Computed values

Crystal  Symmetry  System  Theory  Result
Zr3Ti3CoSe2  P-62m  -  vdW-DF3-opt1  DOS within ~0.4 eV of EF 0.831 states/eV per atom
CaAgSn2Se4  P2/m  -  r2SCAN+rVV10  Ag 4d PDOS at EF (states/eV/Ag atom) 0.079; Ca 3d PDOS at EF (states/eV/Ca atom) 0.072; Sn 5s PDOS at EF (states/eV/Sn atom) 0.22; Sn 5p PDOS at EF (states/eV/Sn atom) 0.029; Se 4p PDOS at EF (states/eV/Se atom) 0.26
HfOS  P213  -  r2SCAN  k²_max (thickness-shear mode) 4.1 %; largest effective transverse piezoelectric coefficient of a clamped film 0.74 C m⁻²; maximum thin-film energy harvesting figure of merit 3.9 GPa
FeCo2Ni9  P4/mmm  -  r2SCAN  volume per atom 10.7 Å3/atom
U2PuO6  Immm  -  r2SCAN+U  minimum plutonium–oxygen bond distance d_min 2.33 angstrom; minimum uranium–oxygen bond distance d_min 2.33 angstrom
LiCu3TiS4  P-43m  -  optB86b-vdW  E_form -0.88 eV/atom
MgCd(AsO4)F  C2/c  -  r2SCAN + spin-orbit coupling  valence-band spin-splitting energy 0.00 meV; spin-splitting parameter α of the valence band 0.00 eV Å; spin splitting ΔCB 0.00 meV; conduction-band spin-splitting constant α 0.00 eV Å
SrSnO3  Imma  +3.6% strain applied along the [010] axis  mTASK  CBM effective mass 0.32 m0
Hf3ZrB2S2  P3m1  -  PBEsol  lowest zone-center optical phonon frequency (negative if imaginary) 79.55 1/cm; phonon-limited basal-plane resistivity at 300 K 19.89 μΩ·cm; phonon-limited resistivity along the c axis at 300 K 100.8 μΩ·cm; EPC constant λ 0.388; electronic MFP λe (T = 300 K) 5.691 nm
MoWC2  P-1  -  r2SCAN-L  volume per atom 11.4 Å3/atom
Na3Sr3SbP2  P-62m  -  r2SCAN + spin-orbit coupling  valence-band spin-splitting energy 0.00 meV; spin splitting ΔCB 0.00 meV
CdHg2S3  Cmc21  (100) slab, t_film = 6.2 Å  HSE06  calculated E_gap 2.68 eV